Computed values

r²SCAN run on BiThTe (P4/nmm) finished: unit cell volume = 189.4 Å³, number of atoms in the cell = 6
r2SCAN+rVV10 run on Ge4Sb2Te5Se (Pm) finished: cell volume = 353.9 Å³, number of atoms in the cell = 12, volume per atom = 29.49 Å³
r2SCAN+rVV10 run on Be2GeSiN4 (I-4, no. 82) finished: conventional cell volume (16 atoms) = 139.8 Å³
BLYP run on Cd3HgS3Se (P3m1) finished: conventional cell volume = 231.8 Å³, number of atoms in the cell = 8
SevenNet-0 (machine-learned potential) run on Zn4MgO5 (C2/m, no. 12) finished: cell volume V = 201.7 Å³, number of formula units Z = 2
Stillinger-Weber (force field) run on Cd5S3Se2 (Cm, no. 8) finished: unit cell volume = 518.8 Å³, number of atoms in the cell = 20
SevenNet-0 (machine-learned potential) run on Bi4O4TeSe (Cmmm) finished: unit cell volume = 398.3 Å³, number of atoms in the cell = 20
r2SCAN+rVV10 run on WHfO5 (P-1, no. 2) finished: volume of the conventional unit cell (70 atoms) = 843.5 Å³, volume per atom = 12.05 Å³
r²SCAN run on RuMo2 (P-3m1, no. 164) finished: volume of the unit cell (6 atoms) = 90.25 Å³, volume per atom = 15.04 Å³
PET-OMAD-S (machine-learned potential) run on SiGe7 (P-43m) finished: volume of the conventional unit cell = 179.0 Å³, number of atoms in the cell = 8, volume per atom = 22.37 Å³
r²SCAN run on ZrNbGaGe3 (C2) finished: unit cell volume = 205.8 Å³, number of formula units Z = 2
LDA run on HfSi7 (Fm-3m, no. 225) finished: cell volume V (32 atoms) = 467.7 Å³, volume per atom = 14.62 Å³